Calculated properties

crystal  symmetry  case  theory  remark  result
C$_{18}$H$_{12}$N$_2$O$_2$Pt  P2$_1$/c  -  r2SCAN+rVV10  -  formation energy relative to the convex hull 208 meV per atom; cohesive energy 5.46 eV/atom; density 2.40 g cm⁻³; heat of formation with spin-orbit effects included -0.079 eV/atom
Cu$_2$HgS$_2$Se$_2$Sn  C2  point defect $\mathrm{Ag_{i}}$  the study of a defect (r2SCAN, against HSE06's band edges)  -  defect formation energy at mid-gap under the most favorable growth conditions 0.89 eV; interstitial formation energy at mid-gap (elemental reference) 0.89 eV
Mn$_2$O$_{11}$P$_3$  P$\bar{1}$  -  r2SCAN+U  -  11 component of the elastic stiffness tensor in Voigt notation 147 GPa; 12 component of the elastic stiffness tensor in Voigt notation 65.9 GPa; 13 component of the elastic stiffness tensor in Voigt notation 60.6 GPa; 22 component of the elastic stiffness tensor in Voigt notation 134 GPa; 23 component of the elastic stiffness tensor in Voigt notation 51.8 GPa; 33 component of the elastic stiffness tensor in Voigt notation 149 GPa
TiO$_2$(112) (I4$_1$/amd) deposited on stannite-type Ag$_2$ZnSnS$_4$(001)  -  -  r2SCAN+rVV10  -  ideal work of separation (W$_{sep}$) 0.419 J/m²; shortest interatomic distance across the interface 2.35 Å; interface dipole 0.321 eV
Sr3P4  Fdd2  -  r2SCAN and r2SCAN+rVV10  signs depend on the cell's orientation  electronic contribution to the Pockels coefficient r$_{23}$ -1.19 pm/V; electronic contribution to the Pockels coefficient r$_{51}$ 0.13 pm/V; electronic contribution to the Pockels coefficient r$_{13}$ 0.10 pm/V; electronic contribution to the Pockels coefficient r$_{33}$ -0.96 pm/V; electronic contribution to the Pockels coefficient r$_{42}$ -1.31 pm/V
C$_2$H$_5$Cu$_2$N$_5$O$_5$S  P2$_1$/c  -  r2SCAN+rVV10  -  dE_g/dP 33.5 meV/GPa; calculated V(dE_g/dV) -1.12 eV; calculated a$_V$ (lowest direct gap) -1.13 eV; d ln μ/d ln V of the magnetic moment μ 0.05; K 33.5 GPa
MnPuRuSi$_2$  I$\bar{4}$m2  99Ru Mössbauer spectroscopy  DFT-r2SCAN  -  δ$_{IS}$ (Ru, rel. to Ru metal) -0.25 mm/s; ruthenium nuclear quadrupole coupling e²Qq 0.17 mm/s; Ru-site V$_{zz}$ 2.21 ×10²¹ V/m²; ruthenium electric field gradient (EFG) asymmetry parameter 0.14
AuI (gold(I) iodide)  P4/nmm  -  DFT-HSE06  -  calculated direct band gap 0.97 eV
chalcopyrite-type N$_2$NaP  -  -  PET-OMAD-S (machine-learned potential)  without LO-TO splitting  highest phonon wavenumber at q = 0 (without LO–TO splitting) 1080 1/cm
P-31m PbSb2O6(11-20) on P63/mmc MoTe2(0001)  -  -  r2SCAN+rVV10 with HSE06 band edges  -  valence-band offset (PbSb$_2$O$_6$ minus MoTe$_2$) -1.91 eV; conduction-band offset (PbSb$_2$O$_6$ minus MoTe$_2$) 0.101 eV
CrB-type AlHf  Cmcm  -  DFT-r2SCAN  -  phonon energy at which the cumulative resistivity at 77 K reaches 50% of its total 12 meV
Ge$_7$S$_5$SeTe  R3m  -  DFT-PBEsol  -  unit-cell parameter a 3.848 Å; lattice constant c 67.49 Å; density 5.038 g cm⁻³; mean nearest-neighbour distance 2.616 Å